DFT results

| compound | space group | functional | result |
|---|---|---|---|
| MgGa2O4 | Cmce, No. 64 | DFT-HSE06 | unit-cell volume (28 atoms) 305.3 Å³ |
| HfCrAl4 | Pmma, No. 51 | DFT-r2SCAN | unit-cell volume 198.8 Å³; number of atoms in the cell 12; volume per atom 16.57 Å³ |